First-principles data

Cd2SnSSe2 in P-3m1 by mBEEF -> volume of the conventional unit cell (Z = 1) 142.4 Å³, volume per atom 23.74 Å³
Cd5SeTe4 in R3m by r2SCAN0 -> volume of the conventional unit cell (hexagonal axes) 1004 Å³, number of formula units Z 3, volume per atom 33.47 Å³
SrAu3Ga4 in P4/mmm by DFT (PBEsol) -> volume of the conventional unit cell 162.4 Å³, number of formula units Z 1, volume per atom 20.30 Å³
SnO(SO4) in Pnna by hybrid DFT (HSE06) -> volume of the conventional unit cell (56 atoms) 920.6 Å³
V2CrSi6 in C222 by DFT (r2SCAN) -> volume of the conventional unit cell 220.9 Å³, number of atoms in the cell 18, volume per atom 12.27 Å³
Na2Ca3Al2F14 in I213 by r2SCAN+rVV10 -> volume of the conventional unit cell 1045 Å³, number of formula units Z 4
bracewellite (HCrO2) by MACE-MPA-0 (machine-learned potential) -> volume of the conventional unit cell (16 atoms) 134.3 Å³
Zn2Pb2SeS3 in Pm by SevenNet-0 (machine-learned potential) -> volume of the conventional unit cell 203.7 Å³, number of formula units Z 1